Simulation summary

| compound | space group | case | functional | remark | result |
|---|---|---|---|---|---|
| Ac₃OsBr₃ | P2₁/m, no. 11 | - | r²SCAN+rVV10 | - | total DOS at the Fermi energy calculated with SOC 0.06 per eV per atom |
| Al₀.₅₇Si₀.₄₃O₁.₇₁ glass | - | - | DFT-r2SCAN | a learned potential made the glass | zero-frequency dielectric constant 6.125 |
| CaMg₂Pt₃ | P4/mmm, no. 123 | - | DFT-PBEsol | - | formation energy -0.77 eV per atom |
| melilite-type Ba₂ZnGe₂O₇ | - | - | DFT-r2SCAN | - | 298 K rms displacement ⟨u_c²⟩^(1/2) of oxygen atoms 0.093 Å; rms thermal displacement of O atoms normal to the c axis at 298 K 0.108 Å |
| Fe₃CrSn₂(PO₄)₆ | R3, no. 146 | - | r²SCAN+U | - | site-projected magnetic moment of Cr -2.35 Bohr magnetons |
| Ba2RhIrGa6 | C2/m | - | DFT-r2SCAN | - | interband imaginary permittivity ε″ at 3 eV 14; interband imaginary permittivity ε″ at 5 eV 6.4 |
| AcTcO4F2 | P1 | - | r²SCAN + SOC | - | band gap Eg including spin-orbit coupling (r2SCAN) 3.73 eV |
| (1 0 1) Sc₂Au₂Sn surface | P4/mbm, no. 127 | - | DFT-r2SCAN | - | E_vac − EF 3.60 eV |
| Ba2InSb2 | Cmc21 | - | r²SCAN+rVV10 | - | Ba 5p orbital occupancy per atom 6.0; occupied Ba 5p band centre relative to EF -14.35 eV; In 5s orbital occupancy per atom 1.4; occupied In 5s band centre relative to EF -5.69 eV; In 5p orbital occupancy per atom 2.1; Sb 5s orbital occupancy per atom 1.7 |
| CuAu6In2 | P42/mnm | - | DFT-r2SCAN | - | interband imaginary permittivity ε″ at 0.5 eV 102; interband imaginary permittivity ε″ at 0.75 eV 91; interband imaginary permittivity ε″ at 1 eV 30; interband imaginary permittivity ε″ at 1.25 eV 16; interband imaginary permittivity ε″ at 1.5 eV 17; interband imaginary permittivity ε″ at 2 eV 12 |
| Ir in Pd at 400 K | - | - | DFT-r2SCAN | - | grain-boundary segregation free energy ΔG_seg -0.136 eV; strongest segregation energy -0.328 eV; solute relaxation volume -1.219 Å3 |
| LaY₃Mo₄O₁₄ | P-1, no. 2 | - | DFT-HSE06 | - | calculated Eg 0.84 eV |
| Bi₀.₅₇Ta₀.₂₁Hf₀.₁₃Zn₀.₀₉O₁.₇₃ glass | - | - | r²SCAN with HSE06's shift | a learned potential made the glass | calculated optical gap E_opt from Tauc extrapolation 3.423 eV; refractive index at a wavelength of 633 nm 2.333 |
| MgAs₂O₆ | P-31m, no. 162 | holes | HSE06 + SOC | - | maximum power factor per unit relaxation time (PF/τ) at 300 K 28 ×10¹⁰ W/(m K² s); maximum power factor per unit relaxation time (PF/τ) at 600 K 40 ×10¹⁰ W/(m K² s); maximum power factor per unit relaxation time (PF/τ) at 900 K 46 ×10¹⁰ W/(m K² s) |
| CaY₂O₄ | Fd-3m, no. 227 | - | DFT-HSE06 | - | polycrystalline shear modulus in the Voigt-Reuss-Hill approximation 51.90 GPa; Hill-averaged Young's modulus 136.1 GPa; stiffness matrix element C11 169.8 GPa; stiffness matrix element C12 95.56 GPa; stiffness matrix element C44 65.00 GPa; ν_VRH 0.311 |
| MgCdSe2 | Pmc21 | at 300 K | r²SCAN+rVV10 | - | κL along a in a single 100 nm grain 3.6 W m⁻¹ K⁻¹; κL along b in a single 100 nm grain 2.5 W m⁻¹ K⁻¹; single-grain lattice thermal conductivity κl (c axis, 100 nm grain) 2.7 W m⁻¹ K⁻¹ |
| Mo2B on InAlAs2(001) | - | - | r²SCAN with HSE06 band edges | this method failed its lab check | φBn 0.67 eV; φBp 0.69 eV |
| ZrNbAu | P4/nmm, no. 129 | - | DFT-r2SCAN | - | dNN(Nb–Nb) 2.85 Å; nearest-neighbour Zr–Au distance 2.87 Å |
| Ti₃Zn₂N | P4₁32, no. 213 | - | DFT-r2SCAN | - | modulus of elasticity in shear 107 GPa; E 260 GPa; Poisson's ratio 0.22; crystal density 6.02 g/cc; bulk modulus under hydrostatic loading 155 GPa; universal elastic anisotropy (AU) 0.04 |
| AgIrO₄ | P-1, no. 2 | - | DFT-r2SCAN | - | density of states at the Fermi level 0.28 per eV per atom |
| sulvanite-type copper vanadium telluride | - | - | PET-OMAD-S (machine-learned potential) | - | volume per atom 24.6 Å³ per atom |
| EuMg₂Sb₂ | P-3m1, no. 164 | 600 K | r²SCAN+rVV10 | - | size of cubic forces relative to harmonic forces in per cent for classical thermal motion 29; percentage contribution of four-phonon processes to the scattering of heat-carrying phonons 21; percent of lattice heat conduction due to interband phonon tunneling 3 |
| ordered Cd₀.₅Zn₀.₅Pd | Fm-3m, no. 225 | - | DFT-HSE06 | - | volume per atom 15.8 Å³ per atom |
| cubic lanthanum(110)/orthorhombic platinum silicide (101) stack | - | - | r²SCAN+rVV10 | - | ideal work of separation 3.22 J m⁻²; shortest interatomic distance across the interface 2.96 Å; CPD -2.21 eV |
| Zr₆GaSn₂ | P-62m, no. 189 | - | DFT-r2SCAN | - | bulk elastic modulus 113 GPa |
| Sr₃Ga₃SbSi₂O₁₄ | P321, no. 150 | H interstitial | r²SCAN with HSE06 band edges | - | number of unpaired electrons in the +1 charge state 0.00; number of unpaired electrons in the 0 charge state 1; number of unpaired electrons in the -1 charge state 0.00 |
| Y₅Ta₂O₁₂ | C2/m, no. 12 | - | SevenNet-l3i5 (machine-learned potential) | - | volume per atom 13.8 Å³ per atom |
| PmAsO4 | I41/amd | - | DFT-r2SCAN | - | ⟨V_Bader⟩(Pm) 15.2 Å3; ⟨V_Bader⟩(As) 7.7 Å3; ⟨V_Bader⟩(O) 15.4 Å3 |
| Ba₈AsP₃Br₄ | R-3m, no. 166 | - | r²SCAN+rVV10 | - | Vzz at the As nucleus 3.25 ×10²¹ V/m²; EFG asymmetry parameter η at the As site 0.00; size of the As NMR quadrupolar coupling CQ 24.4 MHz; As NQR frequency ν_NQR (highest line) 12.2 MHz; Vzz at the P nucleus 1.30 ×10²¹ V/m²; EFG asymmetry parameter η at the P site 0.11 |
| Tm₃Pt | Pnma, no. 62 | - | DFT-r2SCAN | - | worst-axis ρ0λ 32.2 ×10⁻¹⁶ Ω m²; degree of spin polarization of the current 1 % |
| Li6CrI8 | I4/mmm | - | r²SCAN + SOC | - | net spin magnetization 0.11 T |
| monoclinic titanium trisulfide (10-1) with a C15 LuIr₂(111) overlayer | - | - | r²SCAN+rVV10 with HSE06 band edges | this method failed a lab check: a barrier's change between two metals on one substrate | φBn 0.36 eV; φBp 0.73 eV |